Li4PaS5 in I4/m
functional: r2SCAN meta-GGA
energy above hull: 102 meV/atom
cohesive energy: 4.23 eV/atom
states at Fermi level: 0.41 per eV per atom
unenhanced Sommerfeld coefficient: 9.7 mJ/(mol K²)
density: 3.73 g/cm³
formation energy with spin-orbit coupling: -1.487 eV/atom

rhombohedral Am1 Np3 O8 in R-3m, #166
functional: r2SCAN meta-GGA
energy above hull: 6 meV/atom
cohesive energy: 6.73 eV/atom
states at Fermi level: 0.67 per eV per atom
unenhanced Sommerfeld coefficient: 18.8 mJ/(mol K²)
density: 11.33 g/cm³
formation energy with spin-orbit coupling: -3.584 eV/atom

tetragonal palladium(II) selenide (PdSe) in P42/m, #84
functional: r2SCAN meta-GGA
energy above hull: 0.0 meV/atom
cohesive energy: 3.70 eV/atom
states at Fermi level: 0.05 per eV per atom
unenhanced Sommerfeld coefficient: 0.24 mJ/(mol K²)
density: 7.68 g/cm³
measured: density = 7.8 g/cm³

tetragonal Cu3 Ge4 Ni1 Y2 in P-4m2, #115
functional: r2SCAN meta-GGA
energy above hull: 56 meV/atom
cohesive energy: 4.55 eV/atom
states at Fermi level: 0.38 per eV per atom
unenhanced Sommerfeld coefficient: 8.9 mJ/(mol K²)
density: 7.20 g/cm³

tetragonal Ni1 Pt1 Si4 in P4/mmm, #123
functional: PBEsol+DMFT
electronic heat capacity coefficient γ: 4.500 mJ/(mol K²)

orthorhombic Ca3 Mn2 O7 in Cmc21, #36
functional: r²SCAN+U
isochoric heat capacity (50 K): 22 J/(mol K)
isochoric heat capacity (100 K): 84 J/(mol K)
isochoric heat capacity (200 K): 182 J/(mol K)
isochoric heat capacity (298 K): 232 J/(mol K)
isochoric heat capacity (600 K): 278 J/(mol K)
isochoric heat capacity (1000 K): 292 J/(mol K)

monoclinic Cu1 H1 O5 Se1 Tl1 in P21/m, #11
functional: r²SCAN+rVV10
isochoric heat capacity (50 K): 52.2 J/(mol K)
isochoric heat capacity (100 K): 88.2 J/(mol K)
isochoric heat capacity (200 K): 133.2 J/(mol K)
isochoric heat capacity (298 K): 161.1 J/(mol K)
isochoric heat capacity (600 K): 197.1 J/(mol K)
isochoric heat capacity (1000 K): 209.7 J/(mol K)

monoclinic As1 C1 P1 V2 in P2/m, #10
functional: PBEsol+DMFT
electronic heat capacity coefficient γ: 5.360 mJ/(mol K²)

gamma′-TiCo3
functional: PBEsol+DMFT
electronic heat capacity coefficient γ: 22.636 mJ/(mol K²)

Heusler Cu2ZrIn
functional: r2SCAN meta-GGA
vibrational entropy (50 K): 16.0 J/(mol K)
vibrational entropy (100 K): 54.0 J/(mol K)
vibrational entropy (200 K): 111.6 J/(mol K)
vibrational entropy (298 K): 149.2 J/(mol K)
vibrational entropy (600 K): 217.6 J/(mol K)
vibrational entropy (1000 K): 268.0 J/(mol K)

orthorhombic Mo1 Pt2 in Immm, #71, uniaxial strain ε = -3% along [010]
functional: PBEsol+DMFT
electronic heat capacity coefficient γ: 4.701 mJ/(mol K²)

orthorhombic Bi2 O5 Sr2 in Pnma, #62
functional: r2SCAN meta-GGA
vibrational entropy (50 K): 32.4 J/(mol K)
vibrational entropy (100 K): 90.0 J/(mol K)
vibrational entropy (200 K): 187.2 J/(mol K)
vibrational entropy (298 K): 259.2 J/(mol K)
vibrational entropy (600 K): 402.3 J/(mol K)
vibrational entropy (1000 K): 513.9 J/(mol K)
measured: Bi2 O5 Sr2 (phase not stated): standard entropy = 261.2 J/(mol K) (298.15 K, low-temperature heat capacity)

tetragonal N1 Pd1 Sr1 in P42/mmc, #131
functional: r2SCAN meta-GGA
energy above hull: 62 meV/atom
cohesive energy: 4.16 eV/atom
states at Fermi level: 0.40 per eV per atom
unenhanced Sommerfeld coefficient: 2.82 mJ/(mol K²)
density: 6.15 g/cm³

tetragonal Ag1 Co1 Ga1 La2 in P4/mmm, #123
functional: r2SCAN meta-GGA
energy above hull: 125 meV/atom
cohesive energy: 3.92 eV/atom
states at Fermi level: 0.85 per eV per atom
unenhanced Sommerfeld coefficient: 10.00 mJ/(mol K²)
density: 6.74 g/cm³

RuAl2 in I4/mmm
functional: PBEsol+DMFT
electronic heat capacity coefficient γ: 0.648 mJ/(mol K²)

tetragonal Co1 Ru5 V4 in P4/mmm, #123
functional: r2SCAN meta-GGA
energy above hull: 30 meV/atom
cohesive energy: 5.74 eV/atom
states at Fermi level: 0.75 per eV per atom
unenhanced Sommerfeld coefficient: 17.6 mJ/(mol K²)
density: 9.59 g/cm³

tetragonal Ni3 Ti1 Zn2 in P4/mmm, #123
functional: r2SCAN meta-GGA
energy above hull: 62 meV/atom
cohesive energy: 3.90 eV/atom
states at Fermi level: 0.46 per eV per atom
unenhanced Sommerfeld coefficient: 6.54 mJ/(mol K²)
density: 8.11 g/cm³

CaRu2GeP in Fmm2
functional: PBEsol+DMFT
electronic heat capacity coefficient γ: 6.925 mJ/(mol K²)

orthorhombic As1 Li2 Ni4 P3 in Amm2, #38
functional: PBEsol+DMFT
electronic heat capacity coefficient γ: 13.05 mJ/(mol K²)

tetragonal Co2 Ge2 Pr1 in I4/mmm, #139
functional: r2SCAN meta-GGA
isochoric heat capacity (50 K): 32.0 J/(mol K)
isochoric heat capacity (100 K): 76.0 J/(mol K)
isochoric heat capacity (200 K): 108.0 J/(mol K)
isochoric heat capacity (298 K): 116.5 J/(mol K)
isochoric heat capacity (600 K): 122.5 J/(mol K)
isochoric heat capacity (1000 K): 124.0 J/(mol K)

monoclinic Ga1 O4 Pd1 Zn1 in C2/m, #12
functional: r2SCAN meta-GGA
isochoric heat capacity (50 K): 17.5 J/(mol K)
isochoric heat capacity (100 K): 53.2 J/(mol K)
isochoric heat capacity (200 K): 107.8 J/(mol K)
isochoric heat capacity (298 K): 136.5 J/(mol K)
isochoric heat capacity (600 K): 163.1 J/(mol K)
isochoric heat capacity (1000 K): 170.1 J/(mol K)

orthorhombic Sc6 Si5 in Ibam, #72
functional: r2SCAN meta-GGA
energy above hull: 99 meV/atom
cohesive energy: 5.07 eV/atom
states at Fermi level: 0.51 per eV per atom
unenhanced Sommerfeld coefficient: 13.1 mJ/(mol K²)
density: 3.28 g/cm³

orthorhombic Fe2 Pb1 Ru3 Y12 in Immm, #71, double counting: fixed, bands: r2scan, kelvin: 600
functional: r²SCAN+DMFT at 600 K with a fixed double counting
magnetic ions' share of the states at the poorer edge of the gap by DMFT, taken as 0 if there is no gap or a wide band sets it: 0.00 %
electronic heat capacity coefficient by DMFT: 65 mJ/(mol K²)

cubic C1 Co2 V4 in Fd-3m, #227
functional: r2SCAN meta-GGA
energy above hull: 20 meV/atom
cohesive energy: 5.42 eV/atom
states at Fermi level: 0.54 per eV per atom
unenhanced Sommerfeld coefficient: 8.96 mJ/(mol K²)
density: 6.94 g/cm³